## ordered GaAs0.5Sb0.5 in R-3m
DFT-PBEsol results
lowest optical phonon at the zone centre (negative if imaginary): 77.16 cm⁻¹
mean linear thermal expansion coefficient at 300 K: 20.03 10⁻⁶/K
mean Grüneisen parameter at 300 K: 2.193
heat capacity at constant pressure at 300 K: 51.26 J/(mol K)
entropy at 298.15 K: 88.94 J/(mol K)

## MgBe2P2 in P-3m1
PET-OMAD-S (machine-learned potential) results
lowest optical phonon at the zone centre (negative if imaginary): 192.2 cm⁻¹
mean linear thermal expansion coefficient at 300 K: 7.979 10⁻⁶/K
thermal expansion coefficient across the c axis at 300 K: 12.37 10⁻⁶/K
thermal expansion coefficient along the c axis at 300 K: -0.806 10⁻⁶/K
mean Grüneisen parameter at 300 K: 0.928
heat capacity at constant pressure at 300 K: 100.25 J/(mol K)

## ordered Sc0.8Ga0.2N in Immm
PET-OMAD-S (machine-learned potential) results
lowest optical phonon at the zone centre (negative if imaginary): 100.9 cm⁻¹
mean linear thermal expansion coefficient at 300 K: 10.58 10⁻⁶/K
mean Grüneisen parameter at 300 K: 2.145
heat capacity at constant pressure at 300 K: 39.10 J/(mol K)
entropy at 298.15 K: 34.22 J/(mol K)

## Sc5GaN6 in P2/m
DFT-PBEsol results
lowest optical phonon at the zone centre (negative if imaginary): 98.72 cm⁻¹
mean linear thermal expansion coefficient at 300 K: 9.087 10⁻⁶/K
mean Grüneisen parameter at 300 K: 1.985
heat capacity at constant pressure at 300 K: 233.6 J/(mol K)
entropy at 298.15 K: 201.8 J/(mol K)